Calculations on LaBO$_{3}$(100) [Pnma] on ZnPtF$_{6}$(01-12) [R-3] with r²SCAN+rVV10 yield an ideal work of separation of 0.85 J m⁻², a minimum interfacial distance of 1.91 Å and an interface dipole of -1.74 eV.

With r²SCAN+rVV10, we obtain for VH$_{2}$(111) [Fm-3m] on Cu$_{2}$SiSe$_{3}$(010) [Cc] (remark: this method failed a lab check: work of separation) an ideal work of separation of 0.935 J m⁻².

With r²SCAN+rVV10, we obtain for Sr$_{2}$SnS$_{4}$(100) [Ama2] on GeO$_{2}$(100) [P4$_{2}$/mnm] an ideal work of separation of 0.31 J m⁻², a minimum interfacial distance of 2.62 Å and an interface dipole of -0.67 eV.

Calculations on NiSi$_{2}$(111) [Fm-3m] on CaIr$_{2}$P$_{2}$(0001) [P3$_{2}$21] with r²SCAN+rVV10 (remark: this method failed a lab check: work of separation) yield an ideal work of separation of 2.33 J m⁻².

Calculations on Cd(10-10) [P6$_{3}$/mmc] on Al$_{2}$O$_{3}$(100) [C2/m] with r²SCAN+rVV10 (remark: this method failed a lab check: work of separation) yield an ideal work of separation of 0.428 J m⁻².

Calculations on RbO(001) [Immm] on Cu$_{2}$GeS$_{3}$(010) [Cc] with r²SCAN+rVV10 yield an ideal work of separation of 0.501 J m⁻², a minimum interfacial distance of 3.20 Å and an interface dipole of -3.86 eV.

With r²SCAN+rVV10, we obtain for RbCl(100) [Fm-3m] on PbTe(100) [Fm-3m], lattice match 2 an ideal work of separation of 0.235 J m⁻², a minimum interfacial distance of 3.11 Å and an interface dipole of -0.527 eV.

With r²SCAN+rVV10, we obtain for VRh$_{3}$(100) [Pm-3m] on Ba$_{2}$PdF$_{6}$(100) [Cmce] (remark: this method failed a lab check: work of separation) an ideal work of separation of 1.55 J m⁻².

With r²SCAN+rVV10, we obtain for ZrN(100) [Fm-3m] on Ba$_{2}$ZnSb$_{2}$(010) [Ibam] (remark: this method failed a lab check: work of separation) an ideal work of separation of 0.81 J m⁻².

With r²SCAN+rVV10, we obtain for ZnSnAs$_{2}$(101) [I-42d] on Li$_{2}$O(111) [Fm-3m] an ideal work of separation of 0.34 J m⁻², a minimum interfacial distance of 1.97 Å and an interface dipole of 1.51 eV.

Calculations on Ho$_{2}$O$_{2}$Se(0001) [P-3m1] on ZrS$_{2}$(0001) [P-3m1] with r²SCAN+rVV10 yield an ideal work of separation of 0.53 J m⁻², a minimum interfacial distance of 3.07 Å and an interface dipole of -0.79 eV.

Calculations on Na(100) [Im-3m] on MgO(100) [Fm-3m] with r²SCAN+rVV10 (remark: this method failed a lab check: work of separation) yield an ideal work of separation of 0.342 J m⁻².

Calculations on Pnma Mg2SiO4(101) on P63mc GaN(10-10) with r²SCAN+rVV10 yield an ideal work of separation of 1.76 J m⁻², a minimum interfacial distance of 1.93 Å and an interface dipole of -1.38 eV.

Calculations on ZnGeO$_{3}$(0001) [R-3] on CdS(111)A [F-43m] with r²SCAN+rVV10 yield an ideal work of separation of 1.04 J m⁻², a minimum interfacial distance of 2.30 Å and an interface dipole of 0.05 eV.

Calculations on ScAl$_{3}$N$_{4}$(010) [Cm] [wurtzite (11-20)] on Ga$_{2}$AsP(100) [P-4m2] [zincblende (110)] with r²SCAN+rVV10 yield an ideal work of separation of 1.28 J m⁻², a minimum interfacial distance of 1.76 Å and an interface dipole of -1.14 eV.

Calculations on SrTe(100) [Fm-3m] on BAs(110) [F-43m], lattice match 2 with r²SCAN+rVV10 yield an ideal work of separation of 0.385 J m⁻², a minimum interfacial distance of 2.41 Å and an interface dipole of -1.14 eV.

Calculations on HfSi$_{2}$(021) [Cmcm] on HoTl(110) [Pm-3m] with r²SCAN+rVV10 yield an ideal work of separation of 2.34 J m⁻², a minimum interfacial distance of 2.78 Å and a contact potential difference Φ(HfSi$_{2}$) − Φ(HoTl) of 1.09 eV.

With r²SCAN+rVV10, we obtain for TiPtGe(110) [F-43m] on IrP$_{3}$(110) [Im-3] an ideal work of separation of 3.05 J m⁻², a minimum interfacial distance of 2.35 Å and an interface dipole of 0.113 eV.

With r²SCAN+rVV10, we obtain for CdZnTe$_{2}$(100) [P-4m2] [zincblende (110)] on CdTe(110) [F-43m] an ideal work of separation of 0.784 J m⁻², a minimum interfacial distance of 2.65 Å and an interface dipole of 0.0906 eV.

With r²SCAN+rVV10, we obtain for Pt(111) [Fm-3m] on Y$_{4}$C$_{5}$(010) [Pbam] an ideal work of separation of 3.93 J m⁻², a minimum interfacial distance of 2.08 Å and a contact potential difference Φ(Pt) − Φ(Y$_{4}$C$_{5}$) of 2.66 eV.

Calculations on Zn(0001) on Zr-ended SrZrO3(101) (orthorhombic perovskite structure) with r²SCAN+rVV10 (remark: this method failed a lab check: a work of adhesion's change between two substrates) yield an ideal work of separation of 0.81 J m⁻², a work of adhesion (lesser of the work of separation and twice the metal surface energy) of 0.81 J m⁻² and a contact angle (CA) of 66 degrees.

Calculations on MoP(10-11) [P-6m2] on Ti$_{2}$O$_{3}$(11-20) [R-3c] with r²SCAN+rVV10 yield an ideal work of separation of 2.16 J m⁻², a minimum interfacial distance of 2.03 Å and a contact potential difference Φ(MoP) − Φ(Ti$_{2}$O$_{3}$) of 0.663 eV.

With r²SCAN+rVV10, we obtain for Pm-3n Mo3Ga(111) on P-3m1 La2O3(0001) (remark: this method failed a lab check: work of separation) an ideal work of separation of 2.71 J m⁻².

Calculations on HfO$_{2}$(001) [P4$_{2}$/nmc] on AlF$_{3}$(01-12) [R-3c] with r²SCAN+rVV10 yield an ideal work of separation of 1.56 J m⁻², a minimum interfacial distance of 1.85 Å and an interface dipole of -1.47 eV.

Calculations on InGaP$_{2}$(112) [P-4m2] [zincblende (110)] on SrTe(100) [Fm-3m] with r²SCAN+rVV10 yield an ideal work of separation of 0.39 J m⁻², a minimum interfacial distance of 2.99 Å and an interface dipole of 0.92 eV.

With r²SCAN+rVV10, we obtain for Ni$_{3}$Si(100) [Pm-3m] on KZnF$_{3}$(100) [Pm-3m], lattice match 2 (remark: this method failed a lab check: work of separation) an ideal work of separation of 1.32 J m⁻².

Calculations on Ba$_{2}$TiO$_{4}$(001) [P2$_{1}$/c] on Ba$_{2}$NF(10-14) [R-3m] with r²SCAN+rVV10 yield an ideal work of separation of 0.66 J m⁻², a minimum interfacial distance of 2.66 Å and an interface dipole of -0.28 eV.

Calculations on NbN(100) [Fm-3m] on BaZrO$_{3}$(100) [Pm-3m] with r²SCAN+rVV10 (remark: this method failed a lab check: work of separation) yield an ideal work of separation of 2.28 J m⁻².

With r²SCAN+rVV10, we obtain for BaPdS$_{2}$(110) [Cmcm] on CuInSe$_{2}$(101) [I-42d] an ideal work of separation of 0.627 J m⁻², a minimum interfacial distance of 2.21 Å and an interface dipole of -1.50 eV.

Calculations on Ag(111) [Fm-3m] on SnO$_{2}$(101) [P4$_{2}$/mnm], lattice match 3 with r²SCAN+rVV10 (remark: this method failed a lab check: work of separation) yield an ideal work of separation of 1.34 J m⁻².

With r²SCAN+rVV10, we obtain for TiB$_{2}$(0001) [P6/mmm] on Ta$_{3}$N$_{5}$(001) [Cmcm] (remark: this method failed a lab check: work of separation) an ideal work of separation of 4.64 J m⁻².

With r²SCAN+rVV10, we obtain for InAs(110) [F-43m] on AgInS$_{2}$(101) [I-42d] an ideal work of separation of 0.69 J m⁻², a minimum interfacial distance of 2.28 Å and an interface dipole of -0.64 eV.